First-principles data

- orthorhombic NiIr2 (space group Immm, No. 71): Eliashberg theory (on r²SCAN's linear response, with PBEsol's spin-orbit correction) r2SCAN electronic specific heat coefficient γ, including any spin-orbit correction 9.71 mJ/(mol K²), anisotropic Eliashberg Tc (r2SCAN, with any spin-orbit correction) 0.3 K, λe-ph 0.38, superconducting critical temperature Tc (isotropic Migdal–Eliashberg, r2SCAN, with any spin–orbit coupling correction) 0.2 K, clean-limit λL (r2SCAN, SOC-corrected where applicable) 40 nm, intrinsic coherence length ξ0 (r²SCAN, SOC-corrected where applicable) 1975 nm
- cubic Hf3WN6 (space group Ia-3, No. 206), spin-restricted: r2SCAN crystal density 10.94 g/cc, E_coh per atom 7.02 eV atom⁻¹
- tetragonal BaTb2PdO5 (space group P4/mbm, No. 127): r2SCAN Ba c-axis RMS displacement at 298 K 0.090 angstrom, rms vibrational amplitude of barium in a direction perpendicular to c at 298 K 0.080 angstrom, Tb c-axis RMS displacement at 298 K 0.066 angstrom, rms vibrational amplitude of terbium in a direction perpendicular to c at 298 K 0.063 angstrom, Pd c-axis RMS displacement at 298 K 0.051 angstrom, rms vibrational amplitude of palladium in a direction perpendicular to c at 298 K 0.062 angstrom
- orthorhombic U3Co2Si7 (space group Cmmm, No. 65): r2SCAN U-6d N(EF) per eV per U atom 0.25, U-5f N(EF) per eV per U atom 1.18, Co-3d N(EF) per eV per Co atom 0.39, Si-3p N(EF) per eV per Si atom 0.11
- BaSiO3 (001) on SrSe (100): r²SCAN+rVV10 with HSE06 band edges VBM of the film relative to the substrate -2.86 eV, CBM of the film relative to the substrate 0.657 eV
- trigonal LiSrMnBr6 (space group P312, No. 149): r²SCAN+U+rVV10 magnetisation μ0M 0.18 T, degree of spin polarisation at the Fermi energy 100 %
- rhombohedral Ba2NiGa (space group R3m, No. 160): r²SCAN+rVV10 crystal density 4.77 g/cc
- zinc blende gallium phosphide, Te–vacancy complex (Te_P–V_P): r2SCAN (remark: Te_P–v_P can rearrange into a lower defect) metastable trap level Et − Ev (2+/1+) 0.63 eV, metastable trap level Et − Ev (1+/0) 0.43 eV
- ZrNi2Si2 contact to 4H-SiC (0001): r²SCAN with HSE06 band edges (remark: this method failed its lab check) φBn 1.96 eV, φBp 1.17 eV
- monoclinic CrFe2SnC (space group C2/m, No. 12): r2SCAN C11 230 GPa, C12 107 GPa, C13 39.3 GPa, C22 302 GPa, C23 54.1 GPa, C33 239 GPa
- rhombohedral Mn2Rh4GaGe (space group R-3m, No. 166): r2SCAN (remark: metallic, and in good metals electrons carry most of the heat) K/G 2.11, longitudinal sound velocity vL 5.77 km/s, shear wave velocity 3.11 km/s, Debye-averaged speed of sound 3.47 km/s, ΘD 432 K, lower limit of lattice thermal conductivity 1.2 W/(m·K)
- orthorhombic FeAm3O6 (space group Cmc2_1, No. 36): r²SCAN+U EFG Vzz (Fe) -5.12 ×10²¹ V/m², iron electric field gradient (EFG) asymmetry parameter 0.73
- rhombohedral zinc silicon arsenide (ZnSiAs2) (space group R3m, No. 160), under an applied pressure of 3 GPa: r2SCAN lowest optical-branch frequency at the BZ center (negative for an imaginary mode) 64.24 cm⁻¹
- CeYS2F2 (space group P4mm): HSE06 calculated direct gap Eg^dir 1.81 eV
- monoclinic KLiZn2Br6 (space group C2/c, No. 15): r²SCAN+rVV10 shifted to the HSE06 gap energy at which direct absorption first reaches 1 per micrometre 4.72 eV, calculated onset–gap separation (E_onset − E_gap) 0.05 eV, energy at which direct absorption first reaches 10 per micrometre 5.38 eV, α_direct at λ = 589 nm 0.00 per μm, ideal solar cell efficiency η (thickness L = 0.5 μm, direct absorption) 0.0 %
- AgScMo2O8 (space group P-3m1), holes: HSE06 + spin-orbit coupling (remark: The holes are so heavy that they may hop rather than move in bands, which the calculation assumes) Seebeck coefficient α for a doping density of 1e+18/cm³ at 600 K 848 μV K⁻¹, Seebeck coefficient α for a doping density of 1e+19/cm³ at 600 K 650 μV K⁻¹, Seebeck coefficient α for a doping density of 1e+20/cm³ at 600 K 451 μV K⁻¹, Seebeck coefficient α for a doping density of 1e+21/cm³ at 600 K 251 μV K⁻¹
- BAs0.754P0.246 (space group F-43m, No. 216), random substitutional alloy: r2SCAN mixing enthalpy ΔH_mix 8.4 meV atom⁻¹, regular-solution interaction parameter 0.091 eV per shared site, crystal density 4.73 g/cc, volume in excess of the Vegard's law prediction -0.1 %
- rhombohedral SrCu4As2 (space group R-3m, No. 166): PBEsol (remark: without LO-TO splitting) maximum zone-center phonon frequency (no LO-TO splitting) 210 cm⁻¹
- tetragonal RuRh4Pt4 (space group I4/mmm, No. 139): r2SCAN Ru atomic magnetic moment μ(Ru) 0.86 Bohr magnetons, Rh atomic magnetic moment μ(Rh) 0.23 Bohr magnetons, Pt atomic magnetic moment μ(Pt) 0.10 Bohr magnetons
- BaMg2P2 (0001)/MoSe2 (0001) interface: r²SCAN+rVV10 work of separation W_sep 0.433 J/m^2, closest atomic contact across the interface 2.92 angstrom, interface dipole Δ -0.291 eV
- monoclinic Sb2Te5 (space group C2/m, No. 12): r²SCAN+rVV10 K/G 1.42, longitudinal sound velocity vL 1.95 km/s, shear wave velocity 1.18 km/s, Debye-averaged speed of sound 1.30 km/s, ΘD 114 K, lower limit of lattice thermal conductivity 0.21 W/(m·K)
- cubic cesium magnesium fluoride (CsMgF3) (space group Pm-3m, No. 221), initial space group P4/mbm: PBEsol ΔE relative to Pm-3m 0.00 meV atom⁻¹
- trigonal Tl3Cu2SnBr9 (space group P-3m1, No. 164): r²SCAN+rVV10 ⟨q_Bader⟩(Tl) 0.76 e, ⟨q_Bader⟩(Cu) 0.71 e, ⟨q_Bader⟩(Sn) 1.50 e, ⟨q_Bader⟩(Br) -0.58 e
- tetragonal AgHg2AlTe4 (space group I-42m, No. 121), (001) face: band alignment in G0W0 (on r²SCAN's bands) IP (G0W0, most stable surface) 5.71 eV, depth of the G0W0 quasiparticle conduction band edge below the vacuum level 4.71 eV